Computed values

At the PBE+D3(BJ) level, monoclinic InSe shows a volume of the conventional unit cell of 205.8 Å³ and a number of formula units Z of 4.
At the PBE level, zinc-blende ZnTe shows a cell volume of 234.7 Å³ and a number of atoms in the cell of 8.
According to TM, alpha-PbO2-type GeO2 (Pbcn) has a volume of the unit cell (12 atoms) of 111.6 Å³.
According to r2SCAN, Ca2AgSbS4 (P2/m) has a cell volume (8 atoms) of 179.2 Å³.
At the PBE level, Sr4PdPb (Pmn2_1) shows a unit-cell volume of 447.3 Å³ and a number of atoms in the cell of 12.
According to PBEsol, Ag2CuAl3 (P3m1) has a cell volume V of 92.37 Å³ and a number of formula units Z of 1.
According to r2SCAN+rVV10, La3C4Cl (Immm) has a cell volume of 303.0 Å³, a number of formula units Z of 2 and a volume per atom of 18.94 Å³.
According to PBEsol, TiNbAlC (P-6m2) has a volume of the conventional unit cell of 111.1 Å³, a number of formula units Z of 2 and a volume per atom of 13.89 Å³.
At the r2SCAN level, TlPb(NO2)3 (P1) shows a unit cell volume (Z = 1) of 201.9 Å³.
According to PBEsol, Zn4SnTe5 (R-3m) has a unit cell volume (hexagonal axes, Z = 3) of 723.4 Å³.
At the r2SCAN level, Cd6HgSe3Te4 (R3m) shows a unit cell volume (hexagonal axes, Z = 3) of 1364 Å³ and a volume per atom of 32.48 Å³.
According to r2SCAN, LiCo2Sn (Fm-3m) has a volume of the unit cell (Z = 4) of 216.6 Å³.
At the r2SCAN level, rhombohedral CsGeCl3 (R3m) shows a cell volume (hexagonal axes) of 493.0 Å³ and a number of formula units Z of 3.
According to r2SCAN, Nb2HSe4 (Pmma) has a conventional cell volume (14 atoms) of 283.8 Å³.
At the mBEEF level, Sr4Bi2O (I4mm) shows a conventional cell volume (Z = 2) of 452.4 Å³.
According to LDA, Fe2O3 (R-3c) (remark: not the ground state) has a unit-cell volume (hexagonal axes) of 246.4 Å³ and a number of formula units Z of 6.
At the HSE06 level, ordered Li0.5Na0.5PbCl3 (R3) shows a unit cell volume (hexagonal axes) of 819.3 Å³ and a number of atoms in the cell of 30.
According to r2SCAN, ordered Mg0.2Zn0.8Ag (P4/mmm) has a unit-cell volume of 159.9 Å³ and a number of atoms in the cell of 10.
At the PBE level, In2Te2S (Cm) shows a unit cell volume of 346.5 Å³ and a number of atoms in the cell of 10.
At the r2SCAN level, La3Ge2Si2 (C2/m) shows a cell volume of 350.7 Å³ and a number of atoms in the cell of 14.
According to rVV10, WSn3Se8 (P-3m1) has a volume of the conventional unit cell of 308.5 Å³, a number of atoms in the cell of 12 and a volume per atom of 25.71 Å³.
According to r2SCAN, Ti3Be2C4 (R-3m) has a cell volume (hexagonal axes, 27 atoms) of 243.5 Å³ and a volume per atom of 9.020 Å³.
According to PET-MAD-S 1.6 (machine-learned potential), Hf2MoZn2 (Cmmm) has a volume of the conventional unit cell of 175.8 Å³ and a number of atoms in the cell of 10.
According to LAK, CdS (P6_3mc) has a cell volume of 426.2 Å³ and a number of formula units Z of 8.